First-principles data

We ran r2SCAN+rVV10 on Mn2Te2Se in R-3m and found that its resistivity times mean free path along worst axis is 43.3 ×10⁻¹⁶ Ω m² and its spin polarisation of current is 100 %. When Ti2RhGe2 in P4/mbm is calculated with r²SCAN, the resistivity times mean free path along worst axis is 62.7 ×10⁻¹⁶ Ω m². We ran r²SCAN on rhombohedral ScCr<sub>2</sub>HfS<sub>6</sub> in R3, No. 146 and found that its resistivity times mean free path along worst axis is 67.8 ×10⁻¹⁶ Ω m² and its spin polarisation of current is 100 %. When Ce2CoGa9Ge2 in P4/nmm is calculated with r²SCAN, the resistivity times mean free path along worst axis is 69.2 ×10⁻¹⁶ Ω m².